DFT results

At the r²SCAN level, CeThRh2Sb2 [P-4m2] shows a pressure coefficient of the highest zone-center phonon frequency of 2.77 cm⁻¹ per GPa, a mode Grüneisen parameter of the highest-frequency zone-center phonon of 1.88, a pressure derivative of the highest Raman-active phonon frequency of 2.77 cm⁻¹ per GPa, a lowest Grüneisen coefficient of Brillouin-zone-centre vibrations with frequencies exceeding 50 cm⁻¹ of 1.71, a bulk modulus B under hydrostatic conditions of 114 GPa and a maximum zone-center phonon frequency without the nonanalytic correction of 168 cm⁻¹.

At the r²SCAN level, O3-NaRhO2 [R-3m] shows a pressure coefficient of the highest zone-center phonon frequency of 3.62 cm⁻¹ per GPa, a mode Grüneisen parameter of the highest-frequency zone-center phonon of 0.91, a pressure derivative of the highest Raman-active phonon frequency of 3.62 cm⁻¹ per GPa, a lowest Grüneisen coefficient of Brillouin-zone-centre vibrations with frequencies exceeding 50 cm⁻¹ of 0.74, a bulk modulus B under hydrostatic conditions of 129 GPa and a maximum zone-center phonon frequency without the nonanalytic correction of 513 cm⁻¹.

At the r²SCAN level, CaPbO₃ [Cmcm, no. 63] shows a pressure coefficient of the highest zone-center phonon frequency of 6.87 cm⁻¹ per GPa, a mode Grüneisen parameter of the highest-frequency zone-center phonon of 1.39, a pressure derivative of the highest Raman-active phonon frequency of 6.87 cm⁻¹ per GPa, a lowest Grüneisen coefficient of Brillouin-zone-centre vibrations with frequencies exceeding 50 cm⁻¹ of 0.60, a bulk modulus B under hydrostatic conditions of 122 GPa and a maximum zone-center phonon frequency without the nonanalytic correction of 603 cm⁻¹.